Computed values

* copper, (001) biaxial strain, ε = +2.25%: GGA-PBE in-plane ρ$_0$ × λ (⊥ c) 6.792 10⁻¹⁶ Ω m², ρ × λ parallel to the c axis 6.965 10⁻¹⁶ Ω m², E(ε) − E(0) 2.662 meV per atom, mean in-plane stress (negative in compression) 1.606 GPa
* Na2(NO2)(NO3) (P1): r²SCAN density 2.14 g cm⁻³, E$_{coh}$ 3.82 eV per atom